Y6ScTe8 (Fm-3m); r2SCAN+rVV10; electric field gradient V_zz at Y: -0.70 ×10²¹ V/m²; EFG asymmetry (Y): 0.84; electric field gradient V_zz at Sc: 0.00 ×10²¹ V/m²